Computed values

crystal & space group & system & theory & remark & result \\
\hline
tetragonal Al$_3$NAs$_2$ & I$\bar{4}$m2, tetragonal & +4.5% isotropic strain within the (001) plane & DFT (r2SCAN) & - & lowest optical phonon at the zone centre (negative if imaginary) 101.4 cm⁻¹; mean lattice thermal conductivity at 300 K 11.85 W/(m K); lattice thermal conductivity across the c axis at 300 K 13.60 W/(m K); mean lattice thermal conductivity at 300 K with a single isotope of each element 11.85 W/(m K) \\
tetragonal Y$_5$Ru$_2$Sn & I4/mcm, tetragonal & - & DFT (r2SCAN) & - & formation energy -0.49 eV/atom \\
tetragonal AgGa$_2$AsSe$_2$ & I$\bar{4}$m2, tetragonal & - & r2SCAN+SOC & The undoped crystal's own electrons and holes change the coefficient by 10 μV/K or more up to 10¹⁹ per cm³ at 600 K and up to 10¹⁹ at 900 K, and the second set's often at heavier doping and lower temperature too. Those values, of which some even have their sign reversed, hang on the gap, and on giving electrons and holes the same relaxation time. r2SCAN usually makes a gap too narrow. HSE06 gives these bands a gap of 0.84 eV & undoped Seebeck coefficient (300 K) -451 μV/K; undoped Seebeck coefficient (600 K) -230 μV/K; undoped Seebeck coefficient (900 K) -156 μV/K \\
triclinic Rb$_2$NbS$_3$ & P$\bar{1}$, triclinic & - & r2SCAN+rVV10 shifted to the HSE06 gap & - & refractive index at long wavelengths 2.10; electronic permittivity 4.40; refractive index at 589 nm 2.33; birefringence at long wavelengths 0.225; birefringence at 589 nm 0.385; onset of direct absorption at 1 per μm 2.15 eV \\
hambergite (Be$_2$(BO$_3$)(OH)) & - & n-type carriers & r2SCAN+SOC & - & Seebeck coefficient at 300 K (doping 1e+18 per cm³) -418 μV/K; Seebeck coefficient at 300 K (doping 1e+19 per cm³) -225 μV/K; Seebeck coefficient at 300 K (doping 1e+20 per cm³) -69 μV/K \\
tetragonal Ag$_2$CuAlSe$_4$ & I$\bar{4}$, tetragonal & +3.6% strain applied along the [001] axis & DFT (r2SCAN) & - & density of states within about 0.2 eV of the Fermi level 0.751 states/eV per atom; energy relative to the unstrained cell 1.897 meV/atom; uniaxial stress, positive in tension 0.844 GPa \\
tetragonal ordered Mg$_{0.5}$Cd$_{0.5}$S & P$\bar{4}$m2, tetragonal & constrained to the MgCdSe$_2$ lattice & DFT (r2SCAN) & - & shear modulus (Hill average) 20.59 GPa; Young's modulus (Hill average) 50.79 GPa; elastic constant C11 64.02 GPa; elastic constant C12 8.97 GPa; elastic constant C13 22.85 GPa \\
orthorhombic Ca$_2$PdO$_4$ & Pbam, orthorhombic & Pd vacancy (V$_{Pd}$) & r2SCAN with HSE06 band edges & further charges may be stable & transition level above valence band (-3/-4) 2.42 eV; transition level below conduction band (-3/-4) 0.02 eV \\
tetragonal PbGaAlO$_4$ & P4/nbm, tetragonal & - & hybrid DFT (HSE06) & - & calculated smallest direct gap 3.609 eV \\
triclinic C$_{16}$H$_{14}$ClNO$_3$S & P1, triclinic & - & r2SCAN+rVV10 & - & electron effective mass 7.20 m_e \\
monoclinic Sn$_3$Si$_8$C$_3$ & Cm, monoclinic & - & hybrid DFT (HSE06) & - & density of states within about 0.4 eV of the Fermi level 0.135 states/eV per atom \\
orthorhombic ZrFeAs & Pnma, orthorhombic & - & DFT (r2SCAN) & - & mean spins with what they induce (Fe) 2.39 μB \\
orpiment (As2S3) & P21/c & (010) surface & r2SCAN+rVV10 & - & surface ionization energy 6.03 eV \\
monoclinic Ca$_2$Cu$_2$HfS$_5$ & C2/m, monoclinic & - & DFT (r2SCAN) & - & rms displacement at 298 K (Ca, a) 0.111 Å; rms displacement at 298 K (Ca, b) 0.092 Å; rms displacement at 298 K (Ca, c) 0.153 Å; rms displacement at 298 K (Cu, a) 0.111 Å; rms displacement at 298 K (Cu, b) 0.117 Å; rms displacement at 298 K (Cu, c) 0.109 Å \\
monoclinic K(F$_2$)$_2$(HF$_2$) & C2/m, monoclinic & - & DFT (r2SCAN) & - & electron effective mass 4.90 m_e \\
glassy Si$_{0.6}$B$_{0.32}$Zr$_{0.08}$O$_x$ & - & - & r2SCAN+rVV10 & a learned potential made the glass & harmonic heat capacity (100 K) 0.272 J/(g K); harmonic heat capacity (150 K) 0.410 J/(g K); harmonic heat capacity (200 K) 0.529 J/(g K); harmonic heat capacity (250 K) 0.630 J/(g K); harmonic heat capacity (300 K) 0.717 J/(g K); harmonic heat capacity (400 K) 0.853 J/(g K) \\
cubic ordered Hf$_{0.5}$Zr$_{0.5}$Nb$_2$ & F$\bar{4}$3m, cubic & - & DFT (r2SCAN) & - & site moments (Hf) 0.13 μB; site moments (Zr) 0.19 μB; site moments (Nb) 0.03 μB \\
tetragonal NaZn$_2$GaTe$_4$ & I$\bar{4}$2m, tetragonal & - & strained cells' stresses (r2SCAN) & - & longitudinal modulus, as AMSET was given it 54 GPa \\
orthorhombic YPd$_6$Zn$_5$(010) surface & Cmmm, orthorhombic & 18.5 Å thick & PET-MAD-S 1.6 (machine-learned potential) & - & surface energy 1.36 J/m2 \\
MnCr2O4 & Fd-3m & - & r2SCAN+U & - & rms displacement along one axis at 298 K (Mn) 0.071 Å; rms displacement along one axis at 298 K (Cr) 0.057 Å; rms displacement along one axis at 298 K (O) 0.068 Å \\
monoclinic ordered Sn$_{0.25}$Si$_{0.75}$ & Cm, monoclinic & (001) plane strained biaxially by +3%, remaining dimensions unchanged & DFT (r2SCAN) & without LO-TO splitting & highest zone-center phonon 453 cm-1 \\
tetragonal Ni$_6$GaAs & P4/mmm, tetragonal & - & DFT (r2SCAN) & - & formation energy -0.22 eV/atom \\
monoclinic La$_6$SbP$_2$Te$_3$(001) surface & C2/m, monoclinic & terminated by half a layer of Sb over La & r2SCAN+rVV10 & - & work function 3.75 eV \\
cubic Sc$_3$GaN(111) surface & Pm$\bar{3}$m, cubic & terminated by half a layer of N over Sc$_3$Ga & DFT (r2SCAN) & - & tensile surface stress averaged over directions 0.8 N/m \\